Computed values

HSE06 hybrid DFT run on O'3-NaNiO2 (C2/m) (remark: other calculations of this phase find no net moment) finished: magnetic moment = 1.0 μB per formula unit
r2SCAN+rVV10 run on CuS2 (Pnnm) finished: net moment = 0.00 μB/formula unit
DFT (PBEsol) run on Mg2Fe3Ga (R-3m) (remark: another spin order may be lower) finished: net moment = 5.93 μB/formula unit
r2SCAN meta-GGA run on Nb2Ga5 (P4/mbm) finished: net magnetic moment = 0.00 μB per formula unit
r2SCAN+rVV10 run on Li2CdI4 (R3m) finished: total spin moment = 0.00 μB/formula unit
r2SCAN meta-GGA run on N3ScTi2 (C2/m) finished: total spin moment = 0.00 μB/formula unit
r2SCAN meta-GGA run on Nb4RuS8 (P63/mmc) finished: total spin moment = 0.00 μB/formula unit
r2SCAN meta-GGA run on Au2O4Zn (I41/a) finished: net moment per formula unit = 0.00 μB
r2SCAN meta-GGA run on Li3P (Fm-3m) finished: magnetic moment = 0.00 μB/formula unit
r2SCAN meta-GGA run on Co2Fe2Ni (R3m) (remark: another spin order may be lower) finished: magnetic moment = 9.61 μB per formula unit
DFT (PBEsol) run on FeMnNi2 (I-4m2) (remark: not the ground state) finished: magnetic moment = 7.07 μB per formula unit
HISS run on CaCoO (P42/mmc) (remark: another spin order may be lower) finished: net moment per formula unit = 1.06 μB
r2SCAN+rVV10 run on Co3Mn2Ni2Pt (Pmm2) (remark: another spin order may be lower) finished: net moment = 14.57 μB/formula unit
DFT (PBEsol) run on BrLaO (P4/nmm) finished: magnetic moment = 0.00 μB/formula unit
r2SCAN+rVV10 run on Bi4Hf (P4/mcc) finished: magnetic moment per formula unit = 0.00 μB
r2SCAN meta-GGA run on O12P4Pu (P-1) finished: net moment per formula unit = 4.00 μB